Calculated properties

Nb6CuGa (Pm-3, no. 200) was studied in r²SCAN, where its states at the Fermi level per eV per atom of its element (Nb 4d) equals 1.39, its states at the Fermi level per eV per atom of its element (Cu 3d) equals 0.35, its states at the Fermi level per eV per atom of its element (Ga 4s) equals 0.039 and its states at the Fermi level per eV per atom of its element (Ga 4p) equals 0.38.